{"compound": "Zr2Ti", "space_group": "Cmcm", "method": "r2SCAN", "imaginary part of the dielectric constant due to interband transitions at 3 eV": 16, "imaginary part of the dielectric constant due to interband transitions at 5 eV": 8.2}
{"compound": "tetragonal HfTiCo₂Cu₂Al₂", "space_group": "No. 115", "method": "r2SCAN", "calculated band gap Eg [eV]": 0.00}
{"compound": "Rb2CrBrCl3", "space_group": "Aea2", "method": "HSE06", "calculated Eg (direct) [eV]": 2.92}
{"compound": "Sr3GaP3", "space_group": "Pnma", "method": "r2SCAN+rVV10", "distance to the convex hull [meV atom⁻¹]": 24, "crystal binding energy relative to isolated atoms [eV/atom]": 3.96, "D_calc [g cm⁻³]": 3.88}
{"compound": "tetragonal ScPd₉Zn₂", "space_group": "No. 123", "method": "r2SCAN", "zz component of the Sc electric-field-gradient tensor in its principal axis system [×10²¹ V/m²]": -0.36, "asymmetry parameter of the electric field gradient at Sc": 0.00, "Sc quadrupolar coupling constant CQ (absolute value) [MHz]": 1.90, "highest nuclear quadrupole resonance frequency of scandium [MHz]": 0.406, "zz component of the Zn electric-field-gradient tensor in its principal axis system [×10²¹ V/m²]": 0.02}
{"compound": "amorphous La2Si2O7", "system": "Yb on La's site", "method": "HSE06", "remark": "this method failed its lab check; a learned potential made the glass; the carrier often lies away from the defect", "CTL standard deviation across sites, (+1/0), relative to E_VBM [eV]": 0.25}
{"compound": "monoclinic Hf₄Cu₂AsP", "space_group": "No. 6", "method": "r2SCAN", "remark": "metallic, and in good metals electrons carry most of the heat", "B/G": 1.68, "longitudinal sound velocity [km s⁻¹]": 4.96, "transverse sound velocity [km s⁻¹]": 2.85, "mean acoustic wave velocity [km s⁻¹]": 3.17, "T_Debye [K]": 368, "glass limit of κ_lat [W m-1 K-1]": 0.90}
{"compound": "monoclinic Ca₂MgMoO₆", "space_group": "No. 14", "method": "r2SCAN", "elastic constant C46 [GPa]": 0.0}
{"compound": "SrYAl3O7", "space_group": "Cmm2", "method": "HSE06", "calculated Eg (direct) [eV]": 6.18, "calculated band-gap energy (incl. SOC) [eV]": 5.96}
{"compound": "monoclinic NbAs₂", "space_group": "No. 12", "system": "+3% biaxial strain in the (100) plane", "method": "N12", "softest optical mode frequency at q = 0 (negative if unstable) [cm^-1]": 125.1}
{"compound": "monoclinic RbH₂PO₃Se", "space_group": "No. 8", "method": "r2SCAN shifted to the HSE06 gap", "E_onset (direct absorption, α = 1/μm) [eV]": 5.22, "calculated absorption onset energy minus bandgap [eV]": 0.11, "E_onset (direct absorption, α = 10/μm) [eV]": 6.30, "direct optical absorption coefficient α at λ = 589 nm [per μm]": 0.00, "theoretical maximum power conversion efficiency of a 0.5 μm thick solar cell from direct absorption [%]": 0.0}
{"compound": "double perovskite Sr₂NiMoO₆", "space_group": "No. 87", "method": "PBEsol+U", "highest polar LO phonon frequency [cm^-1]": 752}